DFT results

BLYP predicts that nantokite (copper(I) chloride) has a unit cell volume of 172.0 Å³ and a number of formula units Z of 4.
PBE gives RbLiTa$_2$O$_6$ [R3m, rhombohedral] a unit cell volume (hexagonal axes, 30 atoms) of 389.6 Å³.
PBE+U gives Pb3Fe2WO9 [P-3m1] a volume of the unit cell of 195.0 Å³ and a number of formula units Z of 1.
SevenNet-l3i5 (machine-learned potential) predicts that Al3Nb3N8 [Pm] has a unit-cell volume of 191.7 Å³ and a number of atoms in the cell of 14.
r2SCAN+D4 gives ullmannite-type BiIrTe a volume of the unit cell of 280.2 Å³ and a number of atoms in the cell of 12.
r2SCAN gives Mn$_2$Ir$_3$Al$_3$ [P4/mmm, tetragonal] a volume of the conventional unit cell (Z = 2) of 220.3 Å³.
r2SCAN+rVV10 gives Au$_4$Bi$_2$S [Pm, monoclinic] a volume of the unit cell (Z = 10) of 1586 Å³.
PBEsol predicts that LaPdCuCd [R3m, rhombohedral] has a unit cell volume (hexagonal axes, 12 atoms) of 249.9 Å³.
MS2 gives B2 ruthenium aluminide [Pm$\bar{3}$m, cubic] a unit-cell volume of 26.44 Å³ and a number of atoms in the cell of 2.
r2SCAN gives WCo3 [P-6m2] a unit-cell volume of 49.04 Å³, a number of formula units Z of 1 and a volume per atom of 12.26 Å³.
r2SCAN+U predicts that LiV$_4$OF$_{11}$ [P1, triclinic] has a unit-cell volume of 201.8 Å³ and a number of atoms in the cell of 17.
LDA predicts that Cs$_2$BrI [P4/mmm, tetragonal] has a unit-cell volume (4 atoms) of 151.0 Å³.
r2SCAN gives Mn$_4$Ir$_2$Si [Pmmm, orthorhombic] a unit-cell volume of 101.2 Å³ and a number of atoms in the cell of 7.
PET-MAD-S 1.6 (machine-learned potential) gives TeMoO$_6$ [P4/mmm, tetragonal] a volume of the conventional unit cell (Z = 1) of 108.6 Å³ and a volume per atom of 13.57 Å³.
rev-vdW-DF2 predicts that PbSb2Te4 [R-3m] has a volume of the unit cell (hexagonal axes) of 698.0 Å³, a number of formula units Z of 3 and a volume per atom of 33.24 Å³.
PBE+D3(BJ) gives rock-salt magnesium oxide a cell volume of 76.70 Å³ and a number of formula units Z of 4.